Simulation summary

Compound  Symmetry  Functional  Remark  Total magnetic moment [μB per formula unit]
L10 iron platinum  P4/mmm, #123  LDA  -  3.18
intermetallic Mn₃Zn₂In  P4/mmm, #123  PBE  another spin order may be lower  9.01